{"compound": "N8 Nb1 Ti7", "space_group": "Fm3̄m", "system": "single antimony impurity atom", "method": "r²SCAN", "remark": "it replaces Nb", "heat of solution ΔH_sol at the solubility limit [eV]": 4.82, "volume difference relative to the pure host [Å³ per solute atom]": 4.8}
{"compound": "filled beta-Mn-type Mo₃Pd₂N", "system": "single copper impurity atom", "method": "r²SCAN", "remark": "it replaces Pd", "heat of solution ΔH_sol at the solubility limit [eV]": -0.08, "volume difference relative to the pure host [Å³ per solute atom]": -2.5}
{"compound": "B1 ScS", "system": "dilute S-site C", "method": "r²SCAN", "heat of solution ΔH_sol at the solubility limit [eV]": 0.10, "volume difference relative to the pure host [Å³ per solute atom]": -6.2}
{"compound": "LuNi4B", "space_group": "P6/mmm", "system": "dilute Cu solute", "method": "r²SCAN", "remark": "it replaces Ni", "heat of solution ΔH_sol at the solubility limit [eV]": -0.33, "volume difference relative to the pure host [Å³ per solute atom]": 1.3}
{"compound": "As1 Si1 Ta1", "space_group": "P4/nmm", "system": "single gallium impurity atom", "method": "r²SCAN", "remark": "it replaces Si", "heat of solution ΔH_sol at the solubility limit [eV]": 0.42, "volume difference relative to the pure host [Å³ per solute atom]": 1.7}
{"compound": "NiB", "space_group": "Cmcm", "system": "dilute C solute on B's site", "method": "r²SCAN", "heat of solution ΔH_sol at the solubility limit [eV]": 2.76, "volume difference relative to the pure host [Å³ per solute atom]": 0.1}
{"compound": "B4 Mn1", "space_group": "Pnnm", "system": "dilute Mn-site Y", "method": "r²SCAN", "heat of solution ΔH_sol at the solubility limit [eV]": 10.08, "volume difference relative to the pure host [Å³ per solute atom]": 16.5}
{"compound": "CuAu-I-type MnPd", "system": "single copper impurity atom", "method": "r²SCAN", "remark": "it replaces Mn", "heat of solution ΔH_sol at the solubility limit [eV]": -0.34, "volume difference relative to the pure host [Å³ per solute atom]": -3.1, "magnetic moment m of the solute [μB]": 0.1}
{"compound": "In8SbAs7", "space_group": "F-43m", "system": "dilute Co solute", "method": "r²SCAN+rVV10", "remark": "it replaces In", "heat of solution ΔH_sol at the solubility limit [eV]": 1.39, "volume difference relative to the pure host [Å³ per solute atom]": -20.7, "magnetic moment m of the solute [μB]": 2.0}
{"compound": "theta-TaN", "system": "dilute Ta-site Sr", "method": "r²SCAN", "heat of solution ΔH_sol at the solubility limit [eV]": 5.44, "volume difference relative to the pure host [Å³ per solute atom]": 8.6}
{"compound": "ZrTiN2", "space_group": "P4/mmm", "system": "dilute B solute on N's site", "method": "r²SCAN", "heat of solution ΔH_sol at the solubility limit [eV]": 0.43, "volume difference relative to the pure host [Å³ per solute atom]": 3.7}
{"compound": "Ca1 In1 Pd1", "space_group": "Pnma", "system": "single aluminum impurity atom", "method": "r²SCAN", "remark": "it replaces In", "heat of solution ΔH_sol at the solubility limit [eV]": 0.11, "volume difference relative to the pure host [Å³ per solute atom]": -6.8}
{"compound": "Pd3 S1", "space_group": "Cmcm", "system": "single manganese impurity atom", "method": "r²SCAN", "remark": "it replaces Pd", "heat of solution ΔH_sol at the solubility limit [eV]": 0.50, "volume difference relative to the pure host [Å³ per solute atom]": 1.3, "magnetic moment m of the solute [μB]": 4.1}
{"compound": "Ag2 Si2 Y1", "space_group": "I4/mmm", "system": "single arsenic impurity atom", "method": "r²SCAN", "remark": "it replaces Si", "heat of solution ΔH_sol at the solubility limit [eV]": 1.48, "volume difference relative to the pure host [Å³ per solute atom]": 4.8}
{"compound": "half-Heusler NiZnSb", "system": "single aluminum impurity atom", "method": "r²SCAN", "remark": "it replaces Zn", "heat of solution ΔH_sol at the solubility limit [eV]": 0.11, "volume difference relative to the pure host [Å³ per solute atom]": 0.2}
{"compound": "Cr3 N1 Nb3", "space_group": "Fd3̄m", "system": "single iridium impurity atom", "method": "r²SCAN", "remark": "it replaces Cr", "heat of solution ΔH_sol at the solubility limit [eV]": 0.49, "volume difference relative to the pure host [Å³ per solute atom]": 5.7}
{"compound": "NbGe2", "space_group": "P6222", "system": "dilute Cu solute", "method": "r²SCAN", "remark": "it replaces Ge", "heat of solution ΔH_sol at the solubility limit [eV]": 0.54, "volume difference relative to the pure host [Å³ per solute atom]": -1.7}
{"compound": "N1 Ti3 Zn1", "space_group": "Pm3̄m", "system": "single aluminum impurity atom", "method": "r²SCAN", "remark": "it replaces Zn", "heat of solution ΔH_sol at the solubility limit [eV]": 0.17, "volume difference relative to the pure host [Å³ per solute atom]": 1.2}
{"compound": "Lu1 Na1 O8 Pd6", "space_group": "Pm3̄", "system": "single copper impurity atom", "method": "r²SCAN", "remark": "it replaces Pd", "heat of solution ΔH_sol at the solubility limit [eV]": 0.00, "volume difference relative to the pure host [Å³ per solute atom]": -3.8, "magnetic moment m of the solute [μB]": 0.4}
{"compound": "full-Heusler MgPd₂Sb", "system": "single silicon impurity atom", "method": "r²SCAN", "remark": "it replaces Sb", "heat of solution ΔH_sol at the solubility limit [eV]": 0.41, "volume difference relative to the pure host [Å³ per solute atom]": -8.2}
{"compound": "Co1 Ge1 Mn2", "space_group": "Imm2", "system": "single calcium impurity atom", "method": "r²SCAN", "remark": "it replaces Mn", "heat of solution ΔH_sol at the solubility limit [eV]": 3.24, "volume difference relative to the pure host [Å³ per solute atom]": 15.2}
{"compound": "B1 Ti1", "space_group": "Pnma", "system": "single copper impurity atom", "method": "r²SCAN", "remark": "it replaces B", "heat of solution ΔH_sol at the solubility limit [eV]": 1.87, "volume difference relative to the pure host [Å³ per solute atom]": 8.8}